Q: What does DFT-r2SCAN give for Ag2HgSiSe4 (space group Pmn21)?
A: The unit cell volume is 413.0 Å³ and the number of formula units Z is 2.

Task: estimate the r2SCAN+D3(BJ)-ATM result for Hf₄ZrSTe₉ (space group Cm, #8).
Answer: cell volume 915.9 Å³, number of formula units Z 2 and volume per atom 30.53 Å³

Q: What does r2SCAN+rVV10 give for CaHfPt (space group P4/nmm, #129)?
A: The unit-cell volume is 148.9 Å³, the number of formula units Z is 2 and the volume per atom is 24.82 Å³.

Q: What does DFT-r2SCAN give for HfCoB₄ (space group Pbam, #55)?
A: The unit cell volume is 205.2 Å³, the number of formula units Z is 4 and the volume per atom is 8.550 Å³.

Task: estimate the DFT-r2SCAN result for BaSrCu₂Si₂ (space group P3̄m1, #164).
Answer: cell volume V 143.3 Å³ and number of atoms in the cell 6

Q: What does DFT-HSE06 give for Ba₂Au₃Pb (space group Pmm2, #25)?
A: The conventional cell volume (Z = 1) is 181.4 Å³.

Q: What does r2SCAN+rVV10 give for NaAgTe (space group P4/nmm, #129)?
A: The unit cell volume is 150.1 Å³ and the number of formula units Z is 2.

Q: What does DFT-r2SCAN give for Ir₅Al₆ (space group Immm, #71)?
A: The cell volume is 313.8 Å³ and the number of formula units Z is 2.

Q: What does PBE+D3(BJ) give for CdO (space group Fm-3m)?
A: The unit-cell volume (8 atoms) is 105.2 Å³ and the volume per atom is 13.15 Å³.

Task: estimate the DFT-r2SCAN result for Na2Cm(CO3)(PO4) (space group P21/m).
Answer: conventional cell volume 337.7 Å³, number of atoms in the cell 24 and volume per atom 14.07 Å³

Q: What does DFT-PBEsol give for Ni₅CoS₄ (space group C2, #5)?
A: The volume of the unit cell (20 atoms) is 254.4 Å³.

Q: What does DFT-HSE06 give for Cd₆Be₂Se₅Te₃ (space group P3m1, #156)?
A: The volume of the conventional unit cell is 450.4 Å³ and the number of atoms in the cell is 16.

Q: What does DFT-r2SCAN give for Na₃CuO₂ (space group Ibam, #72)?
A: The unit cell volume is 322.6 Å³ and the number of atoms in the cell is 24.

Q: What does DFT-r2SCAN give for Mg₃In (space group Fm3̄m, #225)?
A: The unit cell volume (16 atoms) is 353.9 Å³.

Q: What does r2SCAN+rVV10 give for SrS3O10 (space group P1)?
A: The unit cell volume is 205.7 Å³ and the number of atoms in the cell is 14.

Task: estimate the HISS result for β2-Na₂UF₆.
Answer: cell volume 115.3 Å³ and number of atoms in the cell 9